Calculations on GaSiAsSe (P3m1) (at 600 K) with r2SCAN+rVV10 yield a median free path (heat carriers) of 65 nm, a median speed (heat carriers) of 2.5 km/s and a median lifetime (heat carriers) of 22 ps.
With r2SCAN+U, we obtain for triclinic F<sub>6</sub>FeTi (P-1, no. 2) (temp. 300 K) a median free path (heat carriers) of 5.9 nm, a median speed (heat carriers) of 2.7 km/s and a median lifetime (heat carriers) of 2.3 ps.
Calculations on CuPtWO6 (Pc) (at 600 K) with DFT-r2SCAN yield a median free path (heat carriers) of 19 nm, a median speed (heat carriers) of 2.8 km/s and a median lifetime (heat carriers) of 5.7 ps.
With DFT-r2SCAN, we obtain for monoclinic Ge<sub>2</sub>LaO<sub>7</sub>Sc (C2, no. 5) (temp. 300 K) a median free path (heat carriers) of 23 nm, a median speed (heat carriers) of 3.0 km/s and a median lifetime (heat carriers) of 6.5 ps.
Calculations on tetragonal AgAsGa<sub>2</sub>Se<sub>2</sub> (I-4m2, no. 119) (temp. 300 K) with r2SCAN+rVV10 yield a median free path (heat carriers) of 10 nm, a median speed (heat carriers) of 1.6 km/s and a median lifetime (heat carriers) of 5.2 ps.
Calculations on orthorhombic AsCoS (Pmn2<sub>1</sub>, no. 31) (temp. 300 K) with DFT-r2SCAN yield a median free path (heat carriers) of 98 nm, a median speed (heat carriers) of 3.5 km/s and a median lifetime (heat carriers) of 25 ps.
With r2SCAN+rVV10, we obtain for zinc-blende GaSb (F-43m) (at 600 K) a median free path (heat carriers) of 180 nm, a median speed (heat carriers) of 2.3 km/s and a median lifetime (heat carriers) of 100 ps.
Calculations on Ga2ZrI6 (R-3) (at 300 K) with r2SCAN+rVV10 yield a median free path (heat carriers) of 7.8 nm, a median speed (heat carriers) of 1.1 km/s and a median lifetime (heat carriers) of 6.4 ps.
Calculations on rhombohedral SbScSe<sub>3</sub> (R3m, no. 160) (temp. 300 K) with r2SCAN+rVV10 yield a median free path (heat carriers) of 41 nm, a median speed (heat carriers) of 2.0 km/s and a median lifetime (heat carriers) of 15 ps.
Calculations on 1T-S<sub>2</sub>Zr (temp. 300 K) with r2SCAN+rVV10 yield a median free path (heat carriers) of 79 nm, a median speed (heat carriers) of 3.8 km/s and a median lifetime (heat carriers) of 22 ps.
With r2SCAN+U, we obtain for monoclinic CoO<sub>10</sub>P<sub>2</sub>Ti<sub>2</sub> (P2<sub>1</sub>/c, no. 14) (temp. 600 K) a median free path (heat carriers) of 9.6 nm, a median speed (heat carriers) of 3.5 km/s and a median lifetime (heat carriers) of 2.7 ps.
With r2SCAN+rVV10, we obtain for orthorhombic P<sub>2</sub>Si (Pbam, no. 55) (temp. 300 K) a median free path (heat carriers) of 120 nm, a median speed (heat carriers) of 3.3 km/s and a median lifetime (heat carriers) of 30 ps.
Calculations on monoclinic Cu<sub>2</sub>GeHgS<sub>3</sub>Te (Cm, no. 8) (temp. 300 K) with DFT-r2SCAN yield a median free path (heat carriers) of 42 nm, a median speed (heat carriers) of 1.7 km/s and a median lifetime (heat carriers) of 18 ps.
With DFT-r2SCAN, we obtain for hexagonal AuCoS<sub>2</sub> (P6<sub>3</sub>/mmc, no. 194) (temp. 600 K) a median free path (heat carriers) of 35 nm, a median speed (heat carriers) of 3.3 km/s and a median lifetime (heat carriers) of 9.7 ps.
Calculations on triclinic Cu<sub>2</sub>MgO<sub>8</sub>P<sub>2</sub> (P1, no. 1) (temp. 600 K) with DFT-r2SCAN yield a median free path (heat carriers) of 18 nm, a median speed (heat carriers) of 3.1 km/s and a median lifetime (heat carriers) of 4.9 ps.
Calculations on tetragonal GeS<sub>2</sub> (P4<sub>2</sub>/nmc, no. 137) (temp. 300 K) with r2SCAN+rVV10 yield a median free path (heat carriers) of 54 nm, a median speed (heat carriers) of 3.7 km/s and a median lifetime (heat carriers) of 13 ps.
With DFT-r2SCAN, we obtain for beta-BMo (temp. 600 K) a median free path (heat carriers) of 38 nm, a median speed (heat carriers) of 3.7 km/s and a median lifetime (heat carriers) of 11 ps.
Calculations on tetragonal CrO<sub>6</sub>PdSb (P4<sub>2</sub>nm, no. 102) (temp. 600 K) with r2SCAN+U yield a median free path (heat carriers) of 32 nm, a median speed (heat carriers) of 4.0 km/s and a median lifetime (heat carriers) of 7.6 ps.
Calculations on monoclinic MnS<sub>4</sub>Sc<sub>2</sub> (C2/m, no. 12) (temp. 300 K) with DFT-r2SCAN yield a median free path (heat carriers) of 17 nm, a median speed (heat carriers) of 3.1 km/s and a median lifetime (heat carriers) of 5.1 ps.
With DFT-r2SCAN, we obtain for CuMgP2O7 (P-1) (temperature: 600 K) a median free path (heat carriers) of 12 nm, a median speed (heat carriers) of 3.5 km/s and a median lifetime (heat carriers) of 2.6 ps.
With r2SCAN+U, we obtain for rhombohedral CrF<sub>6</sub>W (R-3, no. 148) (temp. 600 K) a median free path (heat carriers) of 15 nm, a median speed (heat carriers) of 3.3 km/s and a median lifetime (heat carriers) of 4.3 ps.
With DFT-r2SCAN, we obtain for monoclinic F<sub>6</sub>HfK<sub>2</sub> (C2/c, no. 15) (temp. 300 K) a median free path (heat carriers) of 4.0 nm, a median speed (heat carriers) of 2.0 km/s and a median lifetime (heat carriers) of 2.1 ps.
With DFT-r2SCAN, we obtain for monoclinic Al<sub>2</sub>As<sub>4</sub>Ca<sub>3</sub> (C2/c, no. 15) (temp. 300 K) a median free path (heat carriers) of 21 nm, a median speed (heat carriers) of 2.7 km/s and a median lifetime (heat carriers) of 7.0 ps.
With r2SCAN+U, we obtain for triclinic B<sub>2</sub>InMnO<sub>6</sub> (P-1, no. 2) (temp. 600 K) a median free path (heat carriers) of 19 nm, a median speed (heat carriers) of 3.5 km/s and a median lifetime (heat carriers) of 4.5 ps.